crystal	symmetry	system	functional	remark	surface energy γ [J/m2]
(110)-oriented ScAg4 surface	#87	9.2 Å thick layer	r2SCAN+SOC	doubtful: it includes the strain energy of another functional's geometry	1.32
(110)-oriented Nb8Au surface	#139	6.8 Å thick layer	MACE-MPA-0 (machine-learned potential)	-	2.32
Ti2NbAl	Cmcm	(001) surface	DFT-r2SCAN	-	2.23
(011)-oriented BaCuScS3 surface	#63	Cu termination above 2 S	DFT-r2SCAN	-	0.58
TlY4S3	P63/mmc	(10-12) surface	DFT-r2SCAN	-	0.92
(212)-oriented Zr3In surface	#123	-	r2SCAN+rVV10	-	1.85
(021)-oriented In2TiS5 surface	#12	-	r2SCAN+rVV10	-	0.50
(111)-oriented Pt2Ga surface	#225	-	DFT-r2SCAN	-	1.55
(001)-oriented ZnHfN2 surface	#33	-	DFT-r2SCAN	may be polar	1.96
(107)-oriented Ac2AuO2 surface	#139	-	DFT-r2SCAN	-	0.69
(110)-oriented Mn6IrGa surface	#225	-	DFT-r2SCAN	-	1.76
(001)-oriented Ba8Au2P surface	#12	14.8 Å thick layer	r2SCAN+D3(BJ)-ATM	doubtful: it includes the strain energy of another functional's geometry	0.39
(11-1)-oriented PbZrO4 surface	#13	-	r2SCAN+rVV10	-	1.27
(010)-oriented SnSeTe surface	#62	4.0 Å thick layer	MACE-MPA-0 (machine-learned potential)	-	0.13
ThPt2Zn4	P42/mnm	(221) surface	DFT-r2SCAN	-	1.30
Sc3O2N	Immm	(105) surface	DFT-r2SCAN	-	1.44